Simulation summary

| compound | space group | system | method | remark | result |
|---|---|---|---|---|---|
| beta-Mg2P2O7 | C2/m | holes | HSE06 + spin-orbit coupling | - | thermoelectric power at 900 K and a carrier density of 1e+18 cm⁻³ 799 uV/K; thermoelectric power at 900 K and a carrier density of 1e+19 cm⁻³ 601 uV/K; thermoelectric power at 900 K and a carrier density of 1e+20 cm⁻³ 404 uV/K; thermoelectric power at 900 K and a carrier density of 1e+21 cm⁻³ 215 uV/K |
| Sr5P3F | P6_3/mcm | hole-type charge carriers | r2SCAN + spin-orbit coupling | - | thermoelectric power at 900 K and a carrier density of 1e+18 cm⁻³ 482 uV/K; thermoelectric power at 900 K and a carrier density of 1e+19 cm⁻³ 288 uV/K; thermoelectric power at 900 K and a carrier density of 1e+20 cm⁻³ 123 uV/K |
| NbP2 | C2/m | conduction electrons | r2SCAN + spin-orbit coupling | The undoped crystal's own electrons and holes change the coefficient by 10 μV/K or more up to 10²⁰ per cm³ at 300 K, up to 10²⁰ at 600 K and up to 10²⁰ at 900 K, and the second set's often at heavier doping and lower temperature too. Those values, of which some even have their sign reversed, hang on the overlap, and on giving electrons and holes the same relaxation time. r2SCAN can close a real gap. HSE06 gives these bands no gap | thermoelectric power at 900 K and a carrier density of 1e+18 cm⁻³ -3 uV/K; thermoelectric power at 900 K and a carrier density of 1e+19 cm⁻³ -5 uV/K; thermoelectric power at 900 K and a carrier density of 1e+20 cm⁻³ -27 uV/K; thermoelectric power at 900 K and a carrier density of 1e+21 cm⁻³ -72 uV/K |
| AgCN4H4 | P-1 | conduction electrons | HSE06 + spin-orbit coupling | - | thermoelectric power at 900 K and a carrier density of 1e+18 cm⁻³ -756 uV/K; thermoelectric power at 900 K and a carrier density of 1e+19 cm⁻³ -557 uV/K; thermoelectric power at 900 K and a carrier density of 1e+20 cm⁻³ -360 uV/K; thermoelectric power at 900 K and a carrier density of 1e+21 cm⁻³ -169 uV/K |
| KNaGeO3 | Pna2_1 | hole-type charge carriers | HSE06 + spin-orbit coupling | The holes are so heavy that they may hop rather than move in bands, which the calculation assumes | thermoelectric power at 900 K and a carrier density of 1e+18 cm⁻³ 836 uV/K; thermoelectric power at 900 K and a carrier density of 1e+19 cm⁻³ 638 uV/K; thermoelectric power at 900 K and a carrier density of 1e+20 cm⁻³ 440 uV/K; thermoelectric power at 900 K and a carrier density of 1e+21 cm⁻³ 239 uV/K |
| WO3 | P2_12_12_1 | hole-type charge carriers | HSE06 + spin-orbit coupling | - | thermoelectric power at 900 K and a carrier density of 1e+18 cm⁻³ 846 uV/K; thermoelectric power at 900 K and a carrier density of 1e+19 cm⁻³ 647 uV/K; thermoelectric power at 900 K and a carrier density of 1e+20 cm⁻³ 449 uV/K; thermoelectric power at 900 K and a carrier density of 1e+21 cm⁻³ 255 uV/K |
| HfZr2Ni3PdAs4 | Pm | hole-type charge carriers | r2SCAN + spin-orbit coupling | The undoped crystal's own electrons and holes change the coefficient by 10 μV/K or more up to 10²¹ per cm³ at 300 K, up to 10²¹ at 600 K and up to 10²¹ at 900 K, and the second set's often at heavier doping and lower temperature too. Those values, of which some even have their sign reversed, hang on the overlap, and on giving electrons and holes the same relaxation time. r2SCAN can close a real gap. HSE06 gives these bands no gap | thermoelectric power at 900 K and a carrier density of 1e+18 cm⁻³ -16 uV/K; thermoelectric power at 900 K and a carrier density of 1e+19 cm⁻³ -15 uV/K; thermoelectric power at 900 K and a carrier density of 1e+20 cm⁻³ -13 uV/K; thermoelectric power at 900 K and a carrier density of 1e+21 cm⁻³ 7 uV/K |
| K3Na(SO4)2 | P-3m1 | holes | HSE06 + spin-orbit coupling | The holes are so heavy that they may hop rather than move in bands, which the calculation assumes | thermoelectric power at 900 K and a carrier density of 1e+18 cm⁻³ 887 uV/K; thermoelectric power at 900 K and a carrier density of 1e+19 cm⁻³ 688 uV/K; thermoelectric power at 900 K and a carrier density of 1e+20 cm⁻³ 490 uV/K; thermoelectric power at 900 K and a carrier density of 1e+21 cm⁻³ 291 uV/K |
| Mg2PdO4 | Imma | holes | HSE06 + spin-orbit coupling | - | thermoelectric power at 900 K and a carrier density of 1e+18 cm⁻³ 789 uV/K; thermoelectric power at 900 K and a carrier density of 1e+19 cm⁻³ 590 uV/K; thermoelectric power at 900 K and a carrier density of 1e+20 cm⁻³ 392 uV/K; thermoelectric power at 900 K and a carrier density of 1e+21 cm⁻³ 198 uV/K |
| Sr3CaTi4O12 | C2 | holes | r2SCAN + spin-orbit coupling | - | thermoelectric power at 900 K and a carrier density of 1e+18 cm⁻³ 845 uV/K; thermoelectric power at 900 K and a carrier density of 1e+19 cm⁻³ 646 uV/K; thermoelectric power at 900 K and a carrier density of 1e+20 cm⁻³ 448 uV/K; thermoelectric power at 900 K and a carrier density of 1e+21 cm⁻³ 251 uV/K |
| Ag2S3 | Fdd2 | hole-type charge carriers | HSE06 + spin-orbit coupling | - | thermoelectric power at 900 K and a carrier density of 1e+18 cm⁻³ 581 uV/K; thermoelectric power at 900 K and a carrier density of 1e+19 cm⁻³ 384 uV/K; thermoelectric power at 900 K and a carrier density of 1e+20 cm⁻³ 196 uV/K; thermoelectric power at 900 K and a carrier density of 1e+21 cm⁻³ 60 uV/K |
| Ba2BiTaO6 | R-3 | holes | r2SCAN + spin-orbit coupling | - | thermoelectric power at 900 K and a carrier density of 1e+18 cm⁻³ 661 uV/K; thermoelectric power at 900 K and a carrier density of 1e+19 cm⁻³ 463 uV/K; thermoelectric power at 900 K and a carrier density of 1e+20 cm⁻³ 271 uV/K; thermoelectric power at 900 K and a carrier density of 1e+21 cm⁻³ 114 uV/K |